Computed values

KSn2Br5 in I4/mcm; r2SCAN+rVV10; cell volume (Z = 4): 984.3 Å³; volume per atom: 30.76 Å³
Si5Se5S in Cm; PET-OMAD-S (machine-learned potential); cell volume: 430.2 Å³; number of formula units Z: 2
ZnY2ScN in P4/mmm; optB86b-vdW; cell volume: 98.89 Å³; number of atoms in the cell: 5
IrSb in P63/mmc; r2SCAN+rVV10; cell volume (4 atoms): 77.40 Å³